Simulation summary

| Formula | Space group | Method | Result |
|---|---|---|---|
| BaSr3Ag4 | Pm | r²SCAN | energy above hull 4 meV/atom; cohesive energy 2.64 eV/atom; states at Fermi level 0.56 per eV per atom; unenhanced Sommerfeld coefficient 10.64 mJ/(mol K²); density 5.27 g/cm³ |
| Zr9Co7In14 | Fm-3m | r²SCAN | energy above hull 17 meV/atom; cohesive energy 4.27 eV/atom; states at Fermi level 0.26 per eV per atom; unenhanced Sommerfeld coefficient 18.3 mJ/(mol K²); density 8.06 g/cm³ |
| VRh2Cu | Pmmn | r²SCAN | energy above hull 0.0 meV/atom; cohesive energy 5.20 eV/atom; states at Fermi level 0.52 per eV per atom; unenhanced Sommerfeld coefficient 4.92 mJ/(mol K²); density 10.28 g/cm³ |
| Pd5AuGe | P4/mmm | r²SCAN | energy above hull 9 meV/atom; cohesive energy 4.25 eV/atom; states at Fermi level 0.36 per eV per atom; unenhanced Sommerfeld coefficient 5.95 mJ/(mol K²); density 11.97 g/cm³; formation energy with spin-orbit coupling -0.282 eV/atom |
| Pd6CuTe | C2/m | r²SCAN | energy above hull 31 meV/atom; cohesive energy 4.00 eV/atom; states at Fermi level 0.42 per eV per atom; unenhanced Sommerfeld coefficient 7.92 mJ/(mol K²); density 11.21 g/cm³; formation energy with spin-orbit coupling -0.150 eV/atom |
| BaAgSe2 | P4/nmm | r2SCAN+rVV10 | energy above hull 58 meV/atom; cohesive energy 3.91 eV/atom; states at Fermi level 0.12 per eV per atom; unenhanced Sommerfeld coefficient 1.16 mJ/(mol K²); density 6.39 g/cm³ |
| PrCo2Ga | P2/m | r²SCAN | energy above hull 236 meV/atom; states at Fermi level 0.44 per eV per atom; unenhanced Sommerfeld coefficient 4.12 mJ/(mol K²); density 7.67 g/cm³; net moment without 4f moments 0.97 μB per formula unit |
| NbMoB2 | Amm2 | r²SCAN | energy above hull 0.0 meV/atom; cohesive energy 6.80 eV/atom; states at Fermi level 0.39 per eV per atom; unenhanced Sommerfeld coefficient 3.64 mJ/(mol K²); density 8.07 g/cm³ |
| Pd6Si2B | P-62m | r²SCAN | energy above hull 57 meV/atom; cohesive energy 4.95 eV/atom; states at Fermi level 0.33 per eV per atom; unenhanced Sommerfeld coefficient 6.93 mJ/(mol K²); density 9.88 g/cm³ |
| K2AgPa2Se6 | C2/c | r2SCAN+rVV10 | energy above hull 43 meV/atom; cohesive energy 4.57 eV/atom; states at Fermi level 0.57 per eV per atom; unenhanced Sommerfeld coefficient 14.9 mJ/(mol K²); density 5.35 g/cm³; formation energy with spin-orbit coupling -1.403 eV/atom |
| CaIn2Bi5 | I4/mmm | r2SCAN+rVV10 | energy above hull 119 meV/atom; cohesive energy 2.68 eV/atom; states at Fermi level 0.63 per eV per atom; unenhanced Sommerfeld coefficient 11.84 mJ/(mol K²); density 9.25 g/cm³; formation energy with spin-orbit coupling -0.164 eV/atom |
| Sc2HfTiN4 | P2/m | r²SCAN | energy above hull 27 meV/atom; cohesive energy 6.86 eV/atom; states at Fermi level 0.28 per eV per atom; unenhanced Sommerfeld coefficient 5.28 mJ/(mol K²); density 7.08 g/cm³; formation energy with spin-orbit coupling -2.080 eV/atom |
| Sc2MgAl | P4/mmm | r²SCAN | energy above hull 20 meV/atom; cohesive energy 3.62 eV/atom; states at Fermi level 0.68 per eV per atom; unenhanced Sommerfeld coefficient 6.36 mJ/(mol K²); density 2.81 g/cm³ |
| FeCo2Ni | Cmme | r²SCAN | energy above hull 84 meV/atom; cohesive energy 4.73 eV/atom; states at Fermi level 0.54 per eV per atom; unenhanced Sommerfeld coefficient 5.12 mJ/(mol K²); density 8.78 g/cm³ |
| La4Pd12P | I4mm | r²SCAN | energy above hull 0.0 meV/atom; cohesive energy 4.89 eV/atom; states at Fermi level 0.22 per eV per atom; unenhanced Sommerfeld coefficient 8.8 mJ/(mol K²); density 9.85 g/cm³ |
| AmS3 | P21/m | r2SCAN+rVV10 | energy above hull 74 meV/atom; cohesive energy 4.18 eV/atom; states at Fermi level 0.30 per eV per atom; unenhanced Sommerfeld coefficient 2.84 mJ/(mol K²); density 5.98 g/cm³; formation energy with spin-orbit coupling -1.262 eV/atom |
| Mg4PdCu2 | R-3m | r²SCAN | energy above hull 75 meV/atom; cohesive energy 2.90 eV/atom; states at Fermi level 0.37 per eV per atom; unenhanced Sommerfeld coefficient 6.09 mJ/(mol K²); density 4.56 g/cm³ |
| RaCeMn2O5 | P4/mmm | r2SCAN+U | energy above hull 0.0 meV/atom; states at Fermi level 0.36 per eV per atom; unenhanced Sommerfeld coefficient 7.65 mJ/(mol K²); density 7.33 g/cm³; states at Fermi level with spin-orbit coupling 0.36 per eV per atom |
| LaPd4Sn12 | Im-3 | r²SCAN | energy above hull 33 meV/atom; cohesive energy 3.85 eV/atom; states at Fermi level 0.47 per eV per atom; unenhanced Sommerfeld coefficient 18.7 mJ/(mol K²); density 7.83 g/cm³; formation energy with spin-orbit coupling -0.351 eV/atom |
| Ni8Pt6Ga | P-1 | r²SCAN | energy above hull 45 meV/atom; cohesive energy 5.10 eV/atom; states at Fermi level 0.96 per eV per atom; unenhanced Sommerfeld coefficient 33.8 mJ/(mol K²); density 14.75 g/cm³; formation energy with spin-orbit coupling -0.152 eV/atom |
| PaNiBN | P4/nmm | r²SCAN | energy above hull 1 meV/atom; cohesive energy 6.62 eV/atom; states at Fermi level 0.32 per eV per atom; unenhanced Sommerfeld coefficient 2.96 mJ/(mol K²); density 11.22 g/cm³; formation energy with spin-orbit coupling -1.129 eV/atom |
| Ti2Nb3Zn2 | C2/m | r²SCAN | energy above hull 70 meV/atom; cohesive energy 4.60 eV/atom; states at Fermi level 0.90 per eV per atom; unenhanced Sommerfeld coefficient 14.84 mJ/(mol K²); density 7.19 g/cm³ |
| Sr5BiNi2O10 | I4/mmm | r²SCAN | energy above hull 49 meV/atom; cohesive energy 4.92 eV/atom; states at Fermi level 0.06 per eV per atom; unenhanced Sommerfeld coefficient 2.7 mJ/(mol K²); density 6.23 g/cm³; formation energy with spin-orbit coupling -2.177 eV/atom |
| ScMg2Ag2 | Cmmm | r²SCAN | energy above hull 81 meV/atom; cohesive energy 2.77 eV/atom; states at Fermi level 0.47 per eV per atom; unenhanced Sommerfeld coefficient 5.55 mJ/(mol K²); density 4.95 g/cm³ |